When GaPt₆Fe₅ (Immm, orthorhombic) is calculated with r2SCAN, the mean Bader basin volume V_Bader of Fe is 10.1 Å³, the mean Bader basin volume V_Bader of Pt is 17.9 Å³ and the mean Bader basin volume V_Bader of Ga is 10.4 Å³. We ran r2SCAN+U on the (010) surface of VO2 (Pca21) (ending in O over V, O and O) and found that its specific surface energy is 1.4 J/m². When a defect pair of magnesium on the silicon site and hafnium on the silicon site (MgSi–HfSi) in β-trisilicon tetranitride is calculated with PBE0, the pair binding energy for (Hf_{Si}–Mg_{Si}) (q = 0) formed from Hf_{Si} (q = 0) + Mg_{Si} (q = 0) (> 0 is attractive) is 0.48 eV, the pair binding energy for (Hf_{Si}–Mg_{Si}) (q = -1) formed from Hf_{Si} (q = 0) + Mg_{Si} (q = -1) (> 0 is attractive) is 0.20 eV and the pair binding energy for (Hf_{Si}–Mg_{Si}) (q = -2) formed from Hf_{Si} (q = 0) + Mg_{Si} (q = -2) (> 0 is attractive) is 0.05 eV. We ran r2SCAN+rVV10 on C₆H₁₀NO₅P (P1̄, triclinic) and found that its electron effective mass m* is 4.90 mₑ. We ran r2SCAN on PdRh₂MgSc₄ (R3̄m, rhombohedral) and found that its absorptive part of the interband relative permittivity at 0.5 eV is 64, its absorptive part of the interband relative permittivity at 0.75 eV is 70, its absorptive part of the interband relative permittivity at 1 eV is 32, its absorptive part of the interband relative permittivity at 1.25 eV is 16, its absorptive part of the interband relative permittivity at 1.5 eV is 12 and its absorptive part of the interband relative permittivity at 2 eV is 11. We ran HSE06 + SOC on electrons as charge carriers in AuYBaTe₂Se (Cmcm, orthorhombic) and found that its absolute Seebeck coefficient S(T = 300 K) at doping level N = 1e+18 cm⁻³ is -437 μV K⁻¹, its absolute Seebeck coefficient S(T = 300 K) at doping level N = 1e+19 cm⁻³ is -245 μV K⁻¹, its absolute Seebeck coefficient S(T = 300 K) at doping level N = 1e+20 cm⁻³ is -90 μV K⁻¹ and its absolute Seebeck coefficient S(T = 300 K) at doping level N = 1e+21 cm⁻³ is -27 μV K⁻¹. We ran r2SCAN with HSE06 band edges on a vacant silicon site (VSi) in Ga₂BaSi₂O₈ (C2/c, monoclinic) (8f lattice site located at 0.08, 0.36, 0.52) (remark: further charges may be stable) and found that its zero-phonon line for electron capture in charge state -1 is 3.24 eV and its E_rel (e⁻ capture at q = -1) is 3.00 eV. We ran r2SCAN+rVV10 on Mo₂C(101) with a Sr(111) overlayer and found that its interface spacing is 2.15 Å.